We ran PBEsol, from the optical spectrum on CaTe3 in Im-3m (wavelength: 633, thickness: 10) and found that its free-carrier plasma energy is 7.33 eV.